Calculations on an O_i center in cristobalite-type BAsO4 (I-4, tetragonal) (growth conditions most conducive to defect formation) with r2SCAN with HSE06 band edges yield a formation energy with Fermi level at valence band top (charge +1) of 1.47 eV, a formation energy with Fermi level at valence band top (charge 0) of 3.58 eV, a formation energy with Fermi level at valence band top (charge -1) of 7.45 eV and a formation energy with Fermi level at valence band top (charge -2) of 12.35 eV. With LDA (VWN), we obtain for tetragonal CaLa2SnC (P4/mmm, tetragonal) a density of states within about 0.4 eV of the Fermi level of 0.352 states/eV per atom. With Boltzmann equation in r2SCAN, we obtain for Pb3O4 (Pbam) a share of the lattice thermal conductivity that is tunnelling between modes at 300 K by the Boltzmann equation in r2SCAN of 15.25 %, a ratio of the best direction's lattice thermal conductivity to the worst's at 300 K by the Boltzmann equation in r2SCAN of 2.55, a lattice thermal conductivity in its worst direction at 300 K by the Boltzmann equation in r2SCAN of 1.19 W/(m K), a mean width of the phonons, as a share of their frequency, at 300 K by the Boltzmann equation in r2SCAN of 6.20 % and a mean lattice thermal conductivity in r2SCAN at 300 K of 1.93 W/(m K). Calculations on tetragonal ordered In0.2Al0.8P (211) (I-4, tetragonal) with r2SCAN+rVV10 yield a surface energy of 1.32 J/m2. With r2SCAN+rVV10 with HSE06 band edges, we obtain for a bilayer with CdPSe3 on top of arsenene (remark: this method failed a lab check: barrier for holes) a hole barrier from the lower sheet into the upper of 0.567 eV. Calculations on monoclinic PbCdSn2Se3S (Cm, monoclinic) with PBEsol yield a mean distance from Se to its 6 nearest neighbours of 2.954 Å and a mean distance from S to its 6 nearest neighbours of 2.895 Å. With HSE06, we obtain for Cl on O's site next to Y on Al's site in α-Al2O3 (R-3c) a binding energy (positive if they attract) (Cl_O(+1) + Y_Al(+1) → Cl_O–Y_Al(+2)) of 0.33 eV and a binding energy (positive if they attract) (Cl_O(+1) + Y_Al(0) → Cl_O–Y_Al(+1)) of 0.46 eV. With a learned potential, on slabs that it relaxed and DFT didn't, we obtain for cubic Sr2Sb2O7 (Fd-3m, cubic) a mean surface energy of the equilibrium shape, from slabs that a learned potential relaxed and DFT didn't of 1.47 J/m², a share of the equilibrium shape on its main form of face, from slabs that a learned potential relaxed and DFT didn't of 62 %, a flatness of the equilibrium shape, from slabs that a learned potential relaxed and DFT didn't of 1, an elongation of the equilibrium shape, from slabs that a learned potential relaxed and DFT didn't of 1 and a sphericity of the equilibrium shape, from slabs that a learned potential relaxed and DFT didn't of 0.98. Calculations on monoclinic Sb2AsSe2 (C2/m, monoclinic) with evGW0 from r2SCAN yield a least direct gap by evGW0 of 0.55 eV. With SG4, we obtain for In5GaP4Sb2 (C222) a bulk modulus of 59 GPa. With r2SCAN, we obtain for monoclinic ZnGeN2 (P2_1/c, monoclinic) (600 K) a lattice thermal conductivity within one 100 nm grain (a) of 6.3 W/(m K), a lattice thermal conductivity within one 100 nm grain (b) of 7.6 W/(m K) and a lattice thermal conductivity within one 100 nm grain (c) of 8.4 W/(m K). With phonons at Γ and the response to a field (r2SCAN), we obtain for tetragonal Cu4HfSe4 (I-42m, tetragonal) a static permittivity, as AMSET was given it of 9.3 and a polar phonon's effective energy of 23 meV. With r2SCAN, we obtain for trigonal TaNbC (P3m1, trigonal) a unscreened plasma energy of free electrons of 3.36 eV, a least unscreened plasma energy over polarisations of 3.26 eV, a lowest plasmon of 22.21 eV, a sunlight absorbed by an opaque piece of 46 %, a daylight through a 10 nm film of 22 % and a width of hyperbolic range of 0.00 eV. Calculations on N on O's site in amorphous Si2N2O (mean over sites) with HSE06 (remark: this method missed its lab check in oxides; a learned potential made the glass; only 1 of 6 sites gave a value) yield a vertical level above valence band (charge +1 to 0) of 4.30 eV and a vertical level below conduction band (charge +1 to 0) of 0.41 eV. Calculations on Li on Ca's site in Ca3Ga2P4 (C2/c) (site 8f at 0.12 0.37 0.98) with DD-RSH-CAM yield a transition level above valence band (0/-1) of 0.01 eV and a transition level below conduction band (0/-1) of 1.82 eV. Calculations on Y2Mo4O15 (P21/c) with r2SCAN with HSE06 band edges (remark: only lower bounds) yield a p type limit above valence band of 2.00 eV and a n type limit below conduction band of 0.41 eV.